When electrons in PrBi2O4Br [P4/mmm] is calculated with hybrid DFT (HSE06), the Seebeck coefficient S at T = 600 K and doping concentration 1e+18 cm⁻³ is -428 μV/K, the Seebeck coefficient S at T = 600 K and doping concentration 1e+19 cm⁻³ is -236 μV/K and the Seebeck coefficient S at T = 600 K and doping concentration 1e+20 cm⁻³ is -85 μV/K.
We ran r2SCAN + SOC on hole-type charge carriers in LaY2TaO7 [Cmcm] and found that its Seebeck coefficient S at T = 600 K and doping concentration 1e+18 cm⁻³ is 683 μV/K, its Seebeck coefficient S at T = 600 K and doping concentration 1e+19 cm⁻³ is 485 μV/K, its Seebeck coefficient S at T = 600 K and doping concentration 1e+20 cm⁻³ is 290 μV/K and its Seebeck coefficient S at T = 600 K and doping concentration 1e+21 cm⁻³ is 125 μV/K.
When electron carriers in lanthanum fluoride [P6_3/mmc] is calculated with HSE06 + SOC (remark: The electrons are so heavy that they may hop rather than move in bands, which the calculation assumes), the Seebeck coefficient S at T = 600 K and doping concentration 1e+18 cm⁻³ is -867 μV/K, the Seebeck coefficient S at T = 600 K and doping concentration 1e+19 cm⁻³ is -668 μV/K, the Seebeck coefficient S at T = 600 K and doping concentration 1e+20 cm⁻³ is -470 μV/K and the Seebeck coefficient S at T = 600 K and doping concentration 1e+21 cm⁻³ is -273 μV/K.
When hole-type charge carriers in GeNb2O6 [C2/c] is calculated with r2SCAN + SOC, the Seebeck coefficient S at T = 600 K and doping concentration 1e+18 cm⁻³ is 704 μV/K, the Seebeck coefficient S at T = 600 K and doping concentration 1e+19 cm⁻³ is 506 μV/K, the Seebeck coefficient S at T = 600 K and doping concentration 1e+20 cm⁻³ is 308 μV/K and the Seebeck coefficient S at T = 600 K and doping concentration 1e+21 cm⁻³ is 119 μV/K.
We ran r2SCAN + SOC on electron carriers in Sr4ZrTi3O12 [Pmmm] and found that its Seebeck coefficient S at T = 600 K and doping concentration 1e+18 cm⁻³ is -704 μV/K, its Seebeck coefficient S at T = 600 K and doping concentration 1e+19 cm⁻³ is -506 μV/K, its Seebeck coefficient S at T = 600 K and doping concentration 1e+20 cm⁻³ is -311 μV/K and its Seebeck coefficient S at T = 600 K and doping concentration 1e+21 cm⁻³ is -133 μV/K.
We ran HSE06 + SOC on hole-type charge carriers in PbSn3Te4 [Cmmm] and found that its Seebeck coefficient S at T = 600 K and doping concentration 1e+18 cm⁻³ is 60 μV/K, its Seebeck coefficient S at T = 600 K and doping concentration 1e+19 cm⁻³ is 147 μV/K, its Seebeck coefficient S at T = 600 K and doping concentration 1e+20 cm⁻³ is 161 μV/K and its Seebeck coefficient S at T = 600 K and doping concentration 1e+21 cm⁻³ is 67 μV/K.
When holes in β-Ca2SiO4 [P21/c] is calculated with r2SCAN + SOC (remark: The holes are so heavy that they may hop rather than move in bands, which the calculation assumes), the Seebeck coefficient S at T = 600 K and doping concentration 1e+18 cm⁻³ is 818 μV/K, the Seebeck coefficient S at T = 600 K and doping concentration 1e+19 cm⁻³ is 620 μV/K, the Seebeck coefficient S at T = 600 K and doping concentration 1e+20 cm⁻³ is 421 μV/K and the Seebeck coefficient S at T = 600 K and doping concentration 1e+21 cm⁻³ is 220 μV/K.
When hole-type charge carriers in Mg2SeS [P-4m2] is calculated with r2SCAN + SOC, the Seebeck coefficient S at T = 600 K and doping concentration 1e+18 cm⁻³ is 772 μV/K, the Seebeck coefficient S at T = 600 K and doping concentration 1e+19 cm⁻³ is 574 μV/K, the Seebeck coefficient S at T = 600 K and doping concentration 1e+20 cm⁻³ is 379 μV/K and the Seebeck coefficient S at T = 600 K and doping concentration 1e+21 cm⁻³ is 198 μV/K.
We ran r2SCAN + SOC on electron carriers in In2Te2Se [Cc] and found that its Seebeck coefficient S at T = 600 K and doping concentration 1e+18 cm⁻³ is -381 μV/K, its Seebeck coefficient S at T = 600 K and doping concentration 1e+19 cm⁻³ is -210 μV/K, its Seebeck coefficient S at T = 600 K and doping concentration 1e+20 cm⁻³ is -142 μV/K and its Seebeck coefficient S at T = 600 K and doping concentration 1e+21 cm⁻³ is -78 μV/K.
We ran HSE06 + SOC on electrons in BaVO2(AsO4) [P21/c] (remark: The electrons are so heavy that they may hop rather than move in bands, which the calculation assumes) and found that its Seebeck coefficient S at T = 600 K and doping concentration 1e+18 cm⁻³ is -770 μV/K, its Seebeck coefficient S at T = 600 K and doping concentration 1e+19 cm⁻³ is -571 μV/K, its Seebeck coefficient S at T = 600 K and doping concentration 1e+20 cm⁻³ is -372 μV/K and its Seebeck coefficient S at T = 600 K and doping concentration 1e+21 cm⁻³ is -166 μV/K.
We ran r2SCAN + SOC on electron carriers in AgZn2AlTe4 [I-42m] and found that its Seebeck coefficient S at T = 600 K and doping concentration 1e+18 cm⁻³ is -340 μV/K, its Seebeck coefficient S at T = 600 K and doping concentration 1e+19 cm⁻³ is -170 μV/K and its Seebeck coefficient S at T = 600 K and doping concentration 1e+20 cm⁻³ is -102 μV/K.
When electron carriers in CdZnTe2 [P-4m2] is calculated with HSE06 + SOC, the Seebeck coefficient S at T = 600 K and doping concentration 1e+18 cm⁻³ is -304 μV/K, the Seebeck coefficient S at T = 600 K and doping concentration 1e+19 cm⁻³ is -132 μV/K and the Seebeck coefficient S at T = 600 K and doping concentration 1e+20 cm⁻³ is -47 μV/K.
We ran HSE06 + SOC on hole-type charge carriers in RbSb4F13 [I4/m] (remark: The holes are so heavy that they may hop rather than move in bands, which the calculation assumes) and found that its Seebeck coefficient S at T = 600 K and doping concentration 1e+18 cm⁻³ is 806 μV/K, its Seebeck coefficient S at T = 600 K and doping concentration 1e+19 cm⁻³ is 608 μV/K, its Seebeck coefficient S at T = 600 K and doping concentration 1e+20 cm⁻³ is 410 μV/K and its Seebeck coefficient S at T = 600 K and doping concentration 1e+21 cm⁻³ is 215 μV/K.
We ran r2SCAN + SOC on electron carriers in zinc hexafluorozirconate [Fm-3m] (remark: The electrons are so heavy that they may hop rather than move in bands, which the calculation assumes) and found that its Seebeck coefficient S at T = 600 K and doping concentration 1e+18 cm⁻³ is -905 μV/K, its Seebeck coefficient S at T = 600 K and doping concentration 1e+19 cm⁻³ is -706 μV/K, its Seebeck coefficient S at T = 600 K and doping concentration 1e+20 cm⁻³ is -508 μV/K and its Seebeck coefficient S at T = 600 K and doping concentration 1e+21 cm⁻³ is -308 μV/K.
When electron carriers in cubic lutetium pyrogermanate is calculated with r2SCAN + SOC, the Seebeck coefficient S at T = 600 K and doping concentration 1e+18 cm⁻³ is -442 μV/K, the Seebeck coefficient S at T = 600 K and doping concentration 1e+19 cm⁻³ is -248 μV/K and the Seebeck coefficient S at T = 600 K and doping concentration 1e+20 cm⁻³ is -90 μV/K.
We ran r2SCAN + SOC on hole-type charge carriers in SrMg2BiSb [P3m1] (remark: The undoped crystal's own electrons and holes change the coefficient by 10 μV/K or more up to 10¹⁸ per cm³ at 900 K, and the second set's often at heavier doping and lower temperature too. Those values hang on the gap, and on giving electrons and holes the same relaxation time. r2SCAN usually makes a gap too narrow. HSE06 gives these bands a gap of 0.86 eV) and found that its Seebeck coefficient S at T = 600 K and doping concentration 1e+18 cm⁻³ is 481 μV/K, its Seebeck coefficient S at T = 600 K and doping concentration 1e+19 cm⁻³ is 293 μV/K and its Seebeck coefficient S at T = 600 K and doping concentration 1e+20 cm⁻³ is 136 μV/K.